crystal	symmetry	functional	result
CuAl5	P4/mmm	MACE-MPA-0 (machine-learned potential)	unit cell volume (6 atoms) 93.04 Å³
ScPbAsI2	P-6m2	r²SCAN+rVV10	unit cell volume 206.0 Å³; number of atoms in the cell 5
LaScP2	R-3m	r2SCAN meta-GGA	cell volume (hexagonal axes) 277.8 Å³; number of formula units Z 3
IrB2	Pmmn	MS-PBEl	unit cell volume (Z = 2) 56.87 Å³; volume per atom 9.478 Å³
Ca2Rh3Si	P63/mmc	r2SCAN meta-GGA	cell volume V 205.2 Å³; number of atoms in the cell 12
ZnHg3SeTe3	R3m	Stillinger-Weber (force field)	unit-cell volume (hexagonal axes) 739.8 Å³; number of atoms in the cell 24; volume per atom 30.83 Å³
Cu3Au-type Pt3Pb	-	r2SCAN meta-GGA	unit cell volume 68.68 Å³; number of atoms in the cell 4
LiInS2	R3m	DFT (PBE)	unit-cell volume (hexagonal axes, 12 atoms) 281.3 Å³; volume per atom 23.44 Å³